DFT results

Co-Cu-Pd compound Co6CuPd (Pmm2, no. 25) by DFT-r2SCAN -> unit-cell volume 91.49 Å³, number of atoms in the cell 8
Hf4TaW3Si4 (hafnium tantalum tungsten silicide) (I-42m, no. 121) by DFT-PBEsol -> unit cell volume (24 atoms) 402.0 Å³, volume per atom 16.75 Å³
PbCdTeO6 (P4_2nm, no. 102) by r2SCAN+rVV10 -> cell volume (18 atoms) 233.6 Å³
Ti-Mo-Cu compound TiMoCu2 (P-6m2, no. 187) by DFT-r2SCAN -> unit-cell volume (Z = 1) 55.79 Å³, volume per atom 13.95 Å³
SrRuIrS6 (strontium ruthenium iridium sulfide) (P312, no. 149) by DFT-PBEsol -> cell volume V (9 atoms) 173.0 Å³
Au-Ag-Sn compound AuAgSn4 (P2/m, no. 10) by PET-OMAD-S (machine-learned potential) -> unit cell volume (Z = 1) 148.6 Å³
YLu3O6 (yttrium lutetium oxide) (Cm, no. 8) by MACE-MPA-0 (machine-learned potential) -> unit cell volume 259.7 Å³, number of formula units Z 2, volume per atom 12.99 Å³
AlB2-type VB2 (P6/mmm, no. 191) by DFT-r2SCAN -> unit cell volume 23.26 Å³, number of atoms in the cell 3